Computed values

revPBE gives rhombohedral ordered Sn₀.₂Ge₀.₈Se (R3m) a unit cell volume (hexagonal axes, 30 atoms) of 793.6 Å³.
DFT-PBEsol gives rhombohedral Ga₅InP₆ (R3) a unit cell volume (hexagonal axes) of 752.5 Å³ and a number of formula units Z of 3.
rigid-ion Morse (force field) predicts that orthorhombic Sn₄Si₃GeO₁₆ (Immm) has a unit cell volume of 490.7 Å³ and a number of formula units Z of 2.
DFT-PBE predicts that cubic PtLi₂ (Fm3̄m) has a unit cell volume of 210.2 Å³ and a number of atoms in the cell of 12.
PBEsol+D3(BJ) predicts that rhombohedral NaAsSe₂ (R3̄m) has a unit cell volume (hexagonal axes, Z = 3) of 258.4 Å³ and a volume per atom of 21.54 Å³.
DFT-PBEsol predicts that In2AlN3 (P-3m1) has a unit cell volume (6 atoms) of 66.84 Å³ and a volume per atom of 11.14 Å³.
MACE-MPA-0 (machine-learned potential) predicts that rhombohedral AlGaP₂ (R3m) has a unit cell volume (hexagonal axes) of 250.0 Å³ and a number of formula units Z of 3.
r²SCAN+U gives monoclinic MoCoCl₅ (C2/m) a unit cell volume of 684.6 Å³ and a number of atoms in the cell of 28.